First-principles data

Q: What does r2SCAN+U give for Ba3V(BO3)3 (R-3)?
A: The formation energy relative to the convex hull is 0.0 meV atom⁻¹ and the density is 4.98 g/cm^3.

Task: estimate the r2SCAN+U result for Cr$_{4}$OF$_{11}$ (P$\bar{1}$).
Answer: formation energy relative to the convex hull 28 meV atom⁻¹ and density 3.93 g/cm^3

Q: What does r2SCAN give for Rb2AgLuF6 (I4/m)?
A: The formation energy relative to the convex hull is 24 meV atom⁻¹, the E$_{coh}$ per atom is 4.58 eV/atom and the density is 5.22 g/cm^3.

Task: estimate the r2SCAN result for CsGaSiO$_{4}$ (P6$_{3}$).
Answer: formation energy relative to the convex hull 27 meV atom⁻¹, E$_{coh}$ per atom 5.33 eV/atom and density 4.23 g/cm^3

Q: What does r2SCAN give for SrAu(SeO3)2 (C2/c)?
A: The formation energy relative to the convex hull is 89 meV atom⁻¹, the E$_{coh}$ per atom is 3.97 eV/atom, the density is 5.39 g/cm^3 and the spin-orbit-corrected formation energy per atom is -1.234 eV/atom.

Q: What does r2SCAN give for GaPO$_{2}$S$_{2}$ (P1)?
A: The formation energy relative to the convex hull is 83 meV atom⁻¹, the E$_{coh}$ per atom is 4.31 eV/atom and the density is 2.83 g/cm^3.

Task: estimate the r2SCAN+rVV10 result for BiSbS3 (Pnma).
Answer: formation energy relative to the convex hull 25 meV atom⁻¹, E$_{coh}$ per atom 3.28 eV/atom, density 5.33 g/cm^3 and spin-orbit-corrected formation energy per atom -0.292 eV/atom

Q: What does r2SCAN+U give for Sr$_{8}$Co$_{4}$Fe$_{4}$O$_{23}$ (Imm2)?
A: The formation energy relative to the convex hull is 40 meV atom⁻¹ and the density is 5.58 g/cm^3.

Q: What does r2SCAN give for TlAg$_{2}$AsO$_{4}$ (I$\bar{4}$2m)?
A: The formation energy relative to the convex hull is 0.0 meV atom⁻¹, the E$_{coh}$ per atom is 3.66 eV/atom, the density is 7.35 g/cm^3 and the spin-orbit-corrected formation energy per atom is -0.880 eV/atom.

Task: estimate the r2SCAN+U result for KGe$_{2}$V$_{3}$O$_{9}$ (P6$_{3}$/mmc).
Answer: formation energy relative to the convex hull 0.0 meV atom⁻¹ and density 3.90 g/cm^3

Task: estimate the r2SCAN+rVV10 result for Tl$_{2}$AgYCl$_{6}$ (P2$_{1}$/c).
Answer: formation energy relative to the convex hull 22 meV atom⁻¹, E$_{coh}$ per atom 3.73 eV/atom, density 4.92 g/cm^3 and spin-orbit-corrected formation energy per atom -1.684 eV/atom

Q: What does r2SCAN+rVV10 give for Na3NdTm2Se6 (C2/m) (remark: 4f levels left out)?
A: The formation energy relative to the convex hull is 6 meV atom⁻¹ and the density is 5.63 g/cm^3.

Q: What does r2SCAN+rVV10 give for PbZnSn$_{2}$Cl$_{8}$ (P$\bar{1}$)?
A: The formation energy relative to the convex hull is 67 meV atom⁻¹, the E$_{coh}$ per atom is 3.12 eV/atom, the density is 4.29 g/cm^3 and the spin-orbit-corrected formation energy per atom is -1.232 eV/atom.

Task: estimate the r2SCAN result for Ca3Si4P6 (P21/m).
Answer: formation energy relative to the convex hull 59 meV atom⁻¹, E$_{coh}$ per atom 4.20 eV/atom and density 2.54 g/cm^3

Q: What does r2SCAN give for BaY$_{2}$Ge$_{3}$O$_{10}$ (P2$_{1}$/m)?
A: The formation energy relative to the convex hull is 2 meV atom⁻¹, the E$_{coh}$ per atom is 5.89 eV/atom and the density is 4.93 g/cm^3.

Q: What does r2SCAN+rVV10 give for K$_{2}$CeScS$_{4}$ (P2/m)?
A: The formation energy relative to the convex hull is 35 meV atom⁻¹, the E$_{coh}$ per atom is 4.90 eV/atom and the density is 3.20 g/cm^3.

Q: What does r2SCAN give for CoGaAlS$_{4}$ (P4$_{1}$22)?
A: The formation energy relative to the convex hull is 45 meV atom⁻¹, the E$_{coh}$ per atom is 4.13 eV/atom and the density is 3.77 g/cm^3.

Task: estimate the r2SCAN+rVV10 result for C$_{10}$H$_{8}$Br$_{2}$Cl$_{2}$CuN$_{2}$ (P2$_{1}$/c).
Answer: formation energy relative to the convex hull 294 meV atom⁻¹, E$_{coh}$ per atom 4.70 eV/atom and density 2.41 g/cm^3

Task: estimate the r2SCAN+rVV10 result for Cs$_{2}$Ag$_{2}$ZrTe$_{4}$ (C222).
Answer: formation energy relative to the convex hull 0.0 meV atom⁻¹, E$_{coh}$ per atom 3.59 eV/atom, density 5.52 g/cm^3 and spin-orbit-corrected formation energy per atom -0.931 eV/atom

Q: What does r2SCAN+rVV10 give for Fr4BeBi2 (R-3m)?
A: The formation energy relative to the convex hull is 37 meV atom⁻¹, the density is 5.86 g/cm^3 and the spin-orbit-corrected formation energy per atom is -0.375 eV/atom.

Q: What does r2SCAN+U give for KCa$_{2}$CeBr$_{8}$ (P2/m)?
A: The formation energy relative to the convex hull is 47 meV atom⁻¹ and the density is 3.47 g/cm^3.

Q: What does r2SCAN+rVV10 give for ordered BaAs$_{0.5}$P$_{0.5}$ (Cm)?
A: The formation energy relative to the convex hull is 64 meV atom⁻¹, the E$_{coh}$ per atom is 3.99 eV/atom and the density is 4.97 g/cm^3.

Q: What does r2SCAN+rVV10 give for RbPbAs (P6$_{3}$mc)?
A: The formation energy relative to the convex hull is 0.0 meV atom⁻¹, the E$_{coh}$ per atom is 2.78 eV/atom, the density is 5.87 g/cm^3 and the spin-orbit-corrected formation energy per atom is -0.438 eV/atom.

Q: What does r2SCAN+rVV10 give for BiZnO$_{2}$Cl (P2$_{1}$/m)?
A: The formation energy relative to the convex hull is 76 meV atom⁻¹, the E$_{coh}$ per atom is 3.74 eV/atom, the density is 6.41 g/cm^3 and the spin-orbit-corrected formation energy per atom is -1.408 eV/atom.

Q: What does r2SCAN give for SrZn$_{2}$As$_{2}$ (P$\bar{3}$m1)?
A: The formation energy relative to the convex hull is 0.0 meV atom⁻¹, the E$_{coh}$ per atom is 2.91 eV/atom and the density is 5.47 g/cm^3.

Q: What does r2SCAN give for Rb$_{3}$PuF$_{6}$ (P2$_{1}$/c)?
A: The formation energy relative to the convex hull is 30 meV atom⁻¹, the E$_{coh}$ per atom is 4.48 eV/atom, the density is 4.67 g/cm^3 and the spin-orbit-corrected formation energy per atom is -3.385 eV/atom.

Task: estimate the r2SCAN result for AgMgUS$_{4}$ (Imma).
Answer: formation energy relative to the convex hull 5 meV atom⁻¹, E$_{coh}$ per atom 4.42 eV/atom, density 5.15 g/cm^3 and spin-orbit-corrected formation energy per atom -1.312 eV/atom

Task: estimate the r2SCAN+rVV10 result for AcHICl (R3m).
Answer: formation energy relative to the convex hull 13 meV atom⁻¹, E$_{coh}$ per atom 4.09 eV/atom, density 5.70 g/cm^3 and spin-orbit-corrected formation energy per atom -1.849 eV/atom

Task: estimate the r2SCAN result for Li$_{3}$InH$_{6}$ (P2$_{1}$/c).
Answer: formation energy relative to the convex hull 125 meV atom⁻¹, E$_{coh}$ per atom 2.27 eV/atom and density 2.47 g/cm^3

Task: estimate the r2SCAN+rVV10 result for C9H7FO4 (P-1).
Answer: formation energy relative to the convex hull 225 meV atom⁻¹, E$_{coh}$ per atom 5.17 eV/atom and density 1.66 g/cm^3

Q: What does r2SCAN give for La$_{2}$GeO$_{4}$Se (Pbcm)?
A: The formation energy relative to the convex hull is 0.0 meV atom⁻¹, the E$_{coh}$ per atom is 6.07 eV/atom and the density is 6.06 g/cm^3.

Q: What does r2SCAN+rVV10 give for RbIn$_{2}$PaBr$_{8}$ (P2/m)?
A: The formation energy relative to the convex hull is 79 meV atom⁻¹, the E$_{coh}$ per atom is 3.41 eV/atom, the density is 4.37 g/cm^3 and the spin-orbit-corrected formation energy per atom is -1.346 eV/atom.